Q: What does r2SCAN give for amorphous W59Cu41 (remark: a learned potential made the glass)?
A: The Kubo-Greenwood resistivity at 300 K is 154 μΩ cm.

Q: What does r2SCAN give for amorphous Ni48Zr27P25 (remark: a learned potential made the glass)?
A: The Kubo-Greenwood resistivity at 300 K is 233 μΩ cm.

Q: What does r2SCAN give for a-ZrNi (atomic ratio Zr:Ni = 62:38) (remark: a learned potential made the glass)?
A: The Kubo-Greenwood resistivity at 300 K is 170 μΩ cm.